DFT results

| formula | symmetry | case | theory | result |
|---|---|---|---|---|
| zinc telluride | - | $\mathrm{Cl_{Te}}$-$\mathrm{v_{Zn}}$ complex | DFT-r2SCAN | lowest energy found relative to the nearest pair (charge -1, 5.07 Å apart) 0.50 eV |
| aluminium nitride | - | $\mathrm{Li_{Al}}$-$\mathrm{Zn_{Al}}$ complex | DFT-r2SCAN | lowest energy found relative to the nearest pair (charge -3, 4.37 Å apart) -0.48 eV |
| rutile SnO2 | P42/mnm | Al on Sn's site next to Sb on Sn's site | DFT-r2SCAN | lowest energy found relative to the nearest pair (charge 0, 4.76 Å apart) 0.13 eV |